First-principles data

## Li3N (Pm-3m)
rev-vdW-DF2 results
enthalpy of formation: -0.47 eV/atom
experiment: Li3N (P6/mmm): formation enthalpy = -164.6 kJ/mol (298 K)

## ZnIn5Ga (C2/c)
DFT (r2SCAN) results
enthalpy of formation: 0.07 eV/atom

## Ga6P2NSb3 (P3m1)
SevenNet-0 (machine-learned potential) results
enthalpy of formation: -0.08 eV/atom

## Ti2Rh2AsP (P-4m2)
RPA@r2SCAN results
enthalpy of formation: -0.93 eV/atom